DFT results

r²SCAN+rVV10 run on Li3Ag3Sn (R3m), (11-20) slab finished: work function = 4.04 eV
r2SCAN run on Y2Pd4Pt2B (P4/mmm) finished: cell volume per atom = 16.4 Å^3/atom